HSE06 hybrid DFT predicts that the O(1s) photoemission peak of foordite (tin niobate) has an electron binding energy with the valence band edge Ev taken as zero of 528.17 eV.
r2SCAN+rVV10 gives the point defect Pd_{Pt} (11-fold site) in SnPt5P (space group P4/mmm) (1 in 20) a D(E) averaged from about 0.4 eV below to about 0.4 eV above EF of 0.348 states/eV per atom.
r2SCAN meta-GGA predicts that Sr4Al6O12S (space group I-43m) has an E_above_hull of 9 meV atom⁻¹, a crystal binding energy relative to isolated atoms of 6.10 eV per atom and a ρ_calc of 3.07 g/cm^3.
PBEsol+DMFT at 600 K with no U on the anions predicts that GaFeMgO4 (space group Imma) (double counting: following, bands: pbesol, kelvin: 600) has a magnetic-ion contribution to the states at the poorer edge of the DMFT gap (0 if there is no gap or a wide band sets it) of 0.00 %.
r2SCAN meta-GGA gives Ir6WNb (space group P-3m1) (remark: doubtful: it includes the strain energy of another functional's geometry) a heat of formation of -0.53 eV per atom.
r2SCAN meta-GGA predicts that Be10O7N2 (space group P3m1) has an atomic volume of 6.9 Å3/atom.
r2SCAN meta-GGA predicts that Ir7Zr3Si4 (space group C2/m) has a single-crystal elastic constant C11 of 426 GPa, a single-crystal elastic constant C12 of 165 GPa, a single-crystal elastic constant C13 of 175 GPa, a single-crystal elastic constant C22 of 390 GPa, a single-crystal elastic constant C23 of 188 GPa and a single-crystal elastic constant C33 of 374 GPa.
r2SCAN meta-GGA predicts that Ga3Ni2Mg4 (space group C2/m) has a single-crystal elastic constant C44 of 65.1 GPa, a single-crystal elastic constant C55 of 23.7 GPa, a single-crystal elastic constant C66 of 50.2 GPa, a single-crystal elastic constant C15 of -9.4 GPa, a single-crystal elastic constant C25 of -9.0 GPa and a single-crystal elastic constant C35 of 0.8 GPa.
r2SCAN+rVV10 gives melt-quenched amorphous Ge20As44Se36 (remark: a learned potential made the glass) a mean Born charge of As of 0.27 e, a mean Born charge of Ge of 2.06 e and a mean Born charge of Se of -1.48 e.
r2SCAN meta-GGA gives MnTaZr2 (space group P4mm) a bare intraband plasma frequency ħω_p of 4.25 eV, a minimum unscreened plasma energy over polarizations of 3.66 eV, a first (lowest) plasmon energy of 18.24 eV, a plasmonic quality factor −ε1/ε2 at 633 nm of 0.00, an absorptance averaged over the solar spectrum in the opaque limit of 38 % and a luminous transmittance of a 10 nm thick film of 17 %.
r2SCAN meta-GGA predicts that PuMgCaN3 (space group P21/m) has a D(EF) of 0.17 per eV per atom.
DFT (PBEsol) predicts that ZnCs2Ge3Se8 (space group P212121) has a heat of formation of -0.63 eV per atom.